First-principles data

CuHo3SiS7 in P63
functional: r²SCAN
remark: signs depend on the cell's orientation
second-harmonic coefficient (d33): 6.06 pm/V
second-harmonic coefficient (d31): 0.62 pm/V

SeF in P1
functional: r²SCAN
remark: signs depend on the cell's orientation
second-harmonic coefficient (d16): -20.3 pm/V
second-harmonic coefficient (d11): -19.5 pm/V
second-harmonic coefficient (d31): 18.5 pm/V
second-harmonic coefficient (d12): -18.0 pm/V
second-harmonic coefficient (d33): 11.1 pm/V
second-harmonic coefficient (d13): -4.94 pm/V

MgSrBaAsP in Cmc21
functional: r²SCAN
remark: signs depend on the cell's orientation
second-harmonic coefficient (d33): -20.5 pm/V
second-harmonic coefficient (d32): 7.30 pm/V
second-harmonic coefficient (d31): 1.68 pm/V

GeNF in Cmc21
functional: r²SCAN
remark: signs depend on the cell's orientation
second-harmonic coefficient (d31): -4.48 pm/V
second-harmonic coefficient (d33): -3.76 pm/V
second-harmonic coefficient (d32): 0.33 pm/V

wurtzite MgSe in P63mc
functional: r²SCAN
remark: signs depend on the cell's orientation
second-harmonic coefficient (d31): -1.53 pm/V
second-harmonic coefficient (d33): 1.35 pm/V

ordered Mg0.5Cd0.5Te in P3m1
functional: r²SCAN
remark: signs depend on the cell's orientation
second-harmonic coefficient (d33): 48.0 pm/V
second-harmonic coefficient (d22): 9.95 pm/V
second-harmonic coefficient (d31): -7.72 pm/V

beta-silver orthovanadate
functional: r²SCAN
remark: signs depend on the cell's orientation
second-harmonic coefficient (d14): -9.80 pm/V

TaCu3TeSe3 in R3m
functional: r²SCAN
remark: signs depend on the cell's orientation
second-harmonic coefficient (d33): 19.0 pm/V
second-harmonic coefficient (d31): -10.7 pm/V
second-harmonic coefficient (d22): -3.27 pm/V

Zr4Sr3BaO12 in Pm
functional: r²SCAN
remark: signs depend on the cell's orientation
second-harmonic coefficient (d11): 0.51 pm/V
second-harmonic coefficient (d33): -0.36 pm/V
second-harmonic coefficient (d13): -0.16 pm/V
second-harmonic coefficient (d32): -0.13 pm/V
second-harmonic coefficient (d31): 0.09 pm/V
second-harmonic coefficient (d12): -0.08 pm/V

LaSiBO5 in P31
functional: r²SCAN
remark: signs depend on the cell's orientation
second-harmonic coefficient (d11): 0.74 pm/V
second-harmonic coefficient (d33): -0.64 pm/V
second-harmonic coefficient (d31): 0.35 pm/V
second-harmonic coefficient (d22): 0.30 pm/V

SrCa2Te3O9 in P21
functional: r²SCAN
remark: signs depend on the cell's orientation
second-harmonic coefficient (d22): 1.49 pm/V
second-harmonic coefficient (d23): 1.30 pm/V
second-harmonic coefficient (d16): -0.30 pm/V
second-harmonic coefficient (d14): -0.29 pm/V

Ag2SiO3 in P212121
functional: r²SCAN
remark: signs depend on the cell's orientation
second-harmonic coefficient (d14): 0.25 pm/V